Calculated properties

Cu4EuAs2 [R-3m, no. 166] by r2SCAN => unit-cell volume (hexagonal axes) 340.2 Å³, number of atoms in the cell 21
LaTiPt2Zn [I-4m2] by LDA => volume of the conventional unit cell 187.8 Å³, number of atoms in the cell 10, volume per atom 18.78 Å³
wurtzite BP [P63mc, no. 186] by GFN1-xTB (tight binding) => cell volume 47.93 Å³, number of atoms in the cell 4
LiOH [P4/nmm] by r2SCAN+rVV10 => cell volume V (6 atoms) 51.24 Å³
NiNbTi2 [Cmmm, no. 65] by PBEsol (remark: doubtful: it relaxed to a cell whose proportions differ from the given one's by over 8%) => unit-cell volume (Z = 2) 119.3 Å³
Al2CS [I-42d, no. 122] by HSE06 => volume of the conventional unit cell (Z = 4) 242.6 Å³
IrZr2P [P21/m, no. 11] by PET-OMAD-S (machine-learned potential) => cell volume 141.1 Å³, number of formula units Z 2
fcc Fe by r2SCAN (remark: not the ground state; doubtful) => conventional cell volume (4 atoms) 49.21 Å³, volume per atom 12.30 Å³
LaPtNAs [P4/nmm] by PET-OMat-S (machine-learned potential) => unit cell volume (Z = 2) 148.9 Å³
KAgGeF6 [F-43m] by r2SCAN => unit cell volume 595.7 Å³, number of atoms in the cell 36
Nb2PbBaO6 [P4/mmm, no. 123] by PBEsol => cell volume (10 atoms) 133.4 Å³
Ca2NaSbO [P4/mmm, no. 123] by LDA => volume of the conventional unit cell 100.0 Å³, number of atoms in the cell 5